Computed values

compound, space group, method, remark, result
orthorhombic Pd5AuBi4, Immm, MACE-MPA-0 (machine-learned potential), -, unit cell volume 434.7 Å³; number of formula units Z 2; volume per atom 21.73 Å³
monoclinic Ba2VBr6, P21/c, r2SCAN+rVV10, -, cell volume V (Z = 2) 565.2 Å³; volume per atom 31.40 Å³
rhombohedral TlAu2BiCl6, R-3, HSE06, doubtful: it relaxed to a cell whose proportions differ from the given one's by over 8%, "unit cell volume (hexagonal axes, Z = 3) 979.6 Å³"
hexagonal NbAl, P63/mmc, MACE-MPA-0 (machine-learned potential), -, cell volume V (Z = 2) 69.18 Å³
tetragonal ordered Sn0.5Ge0.5O, P4/nmm, r2SCAN+rVV10, -, unit cell volume 122.9 Å³; number of atoms in the cell 8
tetragonal Cu2HgI4, -, r2SCAN+D3(BJ), -, unit cell volume (Z = 2) 451.6 Å³
hexagonal La3MnFeS7, P63, r2SCAN, -, unit cell volume (Z = 2) 549.1 Å³; volume per atom 22.88 Å³
rhombohedral Ba2PCl, R-3m, r2SCAN, -, volume of the conventional unit cell (hexagonal axes) 426.4 Å³; number of formula units Z 3; volume per atom 35.53 Å³
hexagonal LaAgCu, P-6m2, PBE, -, cell volume 69.69 Å³; number of atoms in the cell 3; volume per atom 23.23 Å³
Li4Pb2Si3O12, R-3c, r2SCAN, -, "cell volume V (hexagonal axes, Z = 6) 1525 Å³; volume per atom 12.10 Å³"
cubic Na8SnSb4, Fd-3m, r2SCAN+rVV10, -, cell volume V (Z = 8) 3188 Å³
trigonal IrRhAl2, P3m1, PBEsol, -, volume of the conventional unit cell 57.31 Å³; number of atoms in the cell 4
IrIn2, Fddd, r2SCAN, -, cell volume 959.0 Å³; number of formula units Z 16
tetragonal CaIr4In2Ge4, I-42m, r2SCAN, -, cell volume 417.1 Å³; number of atoms in the cell 22
tetragonal Hf4RhAg, P4/mmm, PBEsol, -, unit cell volume (6 atoms) 114.6 Å³; volume per atom 19.11 Å³
tetragonal MgV2Ga4, I4/mmm, HSE06, -, unit cell volume (14 atoms) 216.1 Å³; volume per atom 15.44 Å³
CaIn2S3O, Cm, SevenNet-0 (machine-learned potential), -, unit cell volume 306.0 Å³; number of formula units Z 2
monoclinic Cd2Sn2AsP3, Pc, PET-OMAD-S (machine-learned potential), -, unit cell volume 413.0 Å³; number of atoms in the cell 16
cubic ordered HgTe0.75Se0.25, P-43m, Stillinger-Weber (force field), -, cell volume V 258.0 Å³; number of atoms in the cell 8
cubic ScWV4, F-43m, HSE06, -, unit-cell volume (24 atoms) 355.8 Å³
rhombohedral ordered Rb2Se0.5Te0.5, R-3m, r2SCAN+D3(BJ), -, unit cell volume (hexagonal axes) 836.6 Å³; number of atoms in the cell 18
rhombohedral RbBO2, R-3c, HSE06, -, unit cell volume (hexagonal axes) 1197 Å³; number of atoms in the cell 72; volume per atom 16.62 Å³
tetragonal PbAl2TiO6, I-42m, LDA, -, unit cell volume (20 atoms) 194.1 Å³
LiCaPtSb, F-43m, r2SCAN, -, cell volume 305.1 Å³; number of formula units Z 4; volume per atom 19.07 Å³
Gd2AuAs4, P-4m2, PBEsol, -, volume of the conventional unit cell (7 atoms) 149.7 Å³
tetragonal LiLaV2O7, I-4m2, r2SCAN, -, volume of the unit cell (22 atoms) 258.0 Å³; volume per atom 11.73 Å³
Zn2Sn2P3As, C2, PET-MAD-S 1.6 (machine-learned potential), -, cell volume 372.7 Å³; number of formula units Z 2
tetragonal Li3Ba2HgSb4, P-4m2, r2SCAN+rVV10, -, unit cell volume (10 atoms) 266.1 Å³; volume per atom 26.61 Å³
CsPbO6I, P312, PBEsol, -, volume of the conventional unit cell (9 atoms) 173.4 Å³; volume per atom 19.27 Å³
α-Ga, -, PET-OMat-S (machine-learned potential), -, volume of the conventional unit cell (8 atoms) 162.0 Å³
rhombohedral CoAlO3, R-3, r2SCAN, -, volume of the unit cell (hexagonal axes) 255.6 Å³; number of formula units Z 6; volume per atom 8.520 Å³
trigonal SnSi5, P3m1, r2SCAN, -, cell volume V (Z = 2) 267.4 Å³